compound & space group & method & formation energy [eV/atom] \\
\hline
MgRh$_{6}$P$_{4}$ & P-6m2, #187 & r2SCAN meta-GGA & -0.81 \\
Mg2SnGeP4 & I-4 & r2SCANh & -0.41 \\
ordered Sn$_{0.25}$Ge$_{0.5}$Si$_{0.25}$O$_{2}$ & P-1, #2 & MACE-MPA-0 (machine-learned potential) & -1.98 \\
Na$_{5}$Fe$_{3}$O$_{8}$ & C2/m, #12 & r2SCAN meta-GGA & -1.65 \\
BaTiS$_{3}$ & P6$_{3}$/mmc, #194 & PET-OMat-S (machine-learned potential) & -1.66 \\
Sn$_{3}$PI$_{3}$ & R3m, #160 & r2SCAN+rVV10 & -0.23 \\
NaMgSb & Pnma, #62 & r2SCAN meta-GGA & -0.66 \\
Ra$_{2}$ScRh$_{3}$ & Immm, #71 & r2SCAN meta-GGA & -0.27 \\